DFT results

We ran r²SCAN+rVV10 on ordered CdSb₀.₅As₀.₅(0 1 0) surface in Pca2₁ and found that its surface energy σ is 0.5 J/m^2.

When stannite CuZn₂InS₄(1 0 0) surface (thickness t = 5.4 Å) is calculated with DFT (r2SCAN), the surface energy σ is 1.4 J/m^2.